DFT results

Formula	Symmetry	Theory	Cohesive-energy deficit in the random-phase approximation (RPA) [eV per atom]
MgC2	P42/mnm, tetragonal	derived from diffusion Monte Carlo on cohesion (with LDA's fixed nodes) and from the RPA on formation and cohesion (on r²SCAN's orbitals)	0.32